DFT results

Ca2Co3O8 [P6_3mc] by hybrid DFT (HSE06) => sizes of the largest moments within atomic spheres (Co) 0.86 μB, sizes of the largest moments within atomic spheres (O) 0.17 μB
SrIrO3 [Cmcm] by hybrid DFT (HSE06) => sizes of the largest moments within atomic spheres (Ir) 0.48 μB, sizes of the largest moments within atomic spheres (O) 0.16 μB
MnFeTi2O6 [P1] by hybrid DFT (HSE06) => sizes of the largest moments within atomic spheres (Mn) 4.15 μB, sizes of the largest moments within atomic spheres (Fe) 3.42 μB
spinel Ni2GeO4 by hybrid DFT (HSE06) => sizes of the largest moments within atomic spheres (Ni) 1.71 μB, sizes of the largest moments within atomic spheres (O) 0.10 μB; vs experiment: ordered moment = 2.2 μB (spinel, for Ni, neutron diffraction)
LaUO4 [R-3m] by hybrid DFT (HSE06) => sizes of the largest moments within atomic spheres (U) 0.87 μB
NiGeAsO6 [P-31c] by hybrid DFT (HSE06) => sizes of the largest moments within atomic spheres (Ni) 1.91 μB, sizes of the largest moments within atomic spheres (O) 0.17 μB
FrCo3O6 [C2/m] by hybrid DFT (HSE06) => sizes of the largest moments within atomic spheres (Co) 1.04 μB
SrTiVO5 [C2/c] by hybrid DFT (HSE06) => sizes of the largest moments within atomic spheres (V) 0.72 μB
Ac2BiNiO6 [C2/m] by hybrid DFT (HSE06) => sizes of the largest moments within atomic spheres (Ni) 1.62 μB, sizes of the largest moments within atomic spheres (Bi) 0.11 μB
TlBiCuCl6 [C2] by hybrid DFT (HSE06) => sizes of the largest moments within atomic spheres (Cu) 0.66 μB
SnRuSbO6 [P4_2nm] by hybrid DFT (HSE06) => sizes of the largest moments within atomic spheres (Ru) 0.66 μB
C15H19CuN3O2 [P-1] by hybrid DFT (HSE06) => sizes of the largest moments within atomic spheres (Cu) 0.66 μB
Au3PoO6 [C2/m] by hybrid DFT (HSE06) => sizes of the largest moments within atomic spheres (Au) 0.39 μB
NaLiCrCl6 [P312] by hybrid DFT (HSE06) => sizes of the largest moments within atomic spheres (Cr) 2.13 μB
InTi2I6 [C2] by hybrid DFT (HSE06) => sizes of the largest moments within atomic spheres (Ti) 1.67 μB
Cs2Pa2S5 [Cmce] by hybrid DFT (HSE06) => sizes of the largest moments within atomic spheres (Pa) 0.86 μB
FeGe2O4 [P4_122] by hybrid DFT (HSE06) => sizes of the largest moments within atomic spheres (Fe) 3.43 μB
Mn5(SO3)2(SO4)(OH)4·2H2O [P21/m] by hybrid DFT (HSE06) => sizes of the largest moments within atomic spheres (Mn) 4.25 μB
RbCaTiCl6 [C2/c] by hybrid DFT (HSE06) => sizes of the largest moments within atomic spheres (Ti) 0.83 μB
VIBr [P2_1/m] by hybrid DFT (HSE06) => sizes of the largest moments within atomic spheres (V) 2.60 μB
C9H16ClCuNO8 [P-1] by hybrid DFT (HSE06) => sizes of the largest moments within atomic spheres (Cu) 0.77 μB
KHg2ZnF8 [P-1] by hybrid DFT (HSE06) => sizes of the largest moments within atomic spheres (Hg) 0.15 μB, sizes of the largest moments within atomic spheres (F) 0.11 μB
Mg2FeF6 [P4_2/mnm] by hybrid DFT (HSE06) => sizes of the largest moments within atomic spheres (Fe) 3.48 μB
Na3Li2IrO6 [C2/m] by hybrid DFT (HSE06) => sizes of the largest moments within atomic spheres (Ir) 0.83 μB, sizes of the largest moments within atomic spheres (O) 0.21 μB